Computed values

crystal & symmetry & case & method & result \\
\hline
triclinic TaP$_{4}$S$_{6}$Cl$_{5}$ & P$\bar{1}$, no. 2 & - & HSE06 & calculated E$_{g}$ (direct) 3.02 eV; calculated E$_{gap}$ with SO coupling 2.93 eV; calculated direct band gap with SOC 2.96 eV \\
orthorhombic Mo$_{2}$Ir$_{5}$Pd & Amm2, no. 38 & - & r2SCAN & calculated E$_{gap}$ with SO coupling 0.00 eV \\
monoclinic Rb$_{3}$KPd$_{2}$As$_{2}$ & Pm, no. 6 & - & r²SCAN+rVV10 & 4s orbital population per As atom (occupied states) 1.7; barycentre of the filled part of the As 4s band referenced to the Fermi energy -10.05 eV; 4p orbital population per As atom (occupied states) 4.3; barycentre of the filled part of the As 4p band referenced to the Fermi energy -1.75 eV \\
tetragonal Sr$_{2}$Ag$_{3}$AlGe$_{4}$ & P$\bar{4}$m2, no. 115 & - & r2SCAN & principal EFG component V$_{zz}$ at the Sr site 2.40 ×10²¹ V/m²; quadrupole asymmetry parameter for strontium 0.34; Sr NQCC (absolute value) 17.7 MHz; max. NQR freq. (Sr) 2.92 MHz; principal EFG component V$_{zz}$ at the Al site -1.09 ×10²¹ V/m²; quadrupole asymmetry parameter for aluminum 0.00 \\
monoclinic Bi$_{4}$MnS$_{7}$ & C2/m, no. 12 & - & r²SCAN+rVV10 and PBEsol+U & optical permittivity ε$_{opt}$ 13.8; lattice contribution to the permittivity ε$_{latt}$ 72.3; refractive index 3.71; Δn 0.563; normal-incidence reflectivity from ε$_{∞}$ 0.331; optical polarizability 56.1 Å³ per formula unit \\
monoclinic Ag$_{3}$ReBr$_{7}$ & Cm, no. 8 & - & r²SCAN+rVV10 & mean atoms-in-molecules (AIM) charge on Ag 0.50 e; mean atoms-in-molecules (AIM) charge on Re 1.46 e; mean atoms-in-molecules (AIM) charge on Br -0.42 e \\
rhombohedral MgCo$_{2}$SbO$_{6}$ & R3, no. 146 & temp. 300 K & r²SCAN+U & median mean free path Λ of thermal energy carriers 86 nm; median group speed of heat-conducting phonon modes 3.9 km/s; median relaxation time τ of the heat carriers 18 ps \\
tetragonal SrAgSeF & P4/nmm, no. 129 & - & r2SCAN & maximum phonon frequency 365 1/cm; highest zone-center longitudinal optical phonon frequency 365 1/cm; mean vibrational frequency 143 1/cm; Debye temperature θ$_{D}$ from the average phonon frequency 274 K; largest phonon DOS gap 20 1/cm; E$_{ZPE}$ 26.6 meV/atom \\